## orthorhombic As4Te3S3 (Pmc21)
an independent-particle absorption spectrum (r²SCAN, shifted to HSE06's gap) results
calculated blueshift of the optical absorption onset from the electronic band gap: 0.04 eV
birefringence Δn at 589 nm: 0.687
index of refraction at 589 nm: 5.14

## cubic Sr6HfO8 (strontium hafnium oxide) (Fm-3m), gap: G0W0, wavelength: 193, thickness: 500
an independent-particle absorption spectrum (r²SCAN, shifted to G0W0's gap) results
calculated blueshift of the optical absorption onset from the electronic band gap: 0.01 eV
index of refraction at 193 nm: 2.32
birefringence Δn at 193 nm: 0.000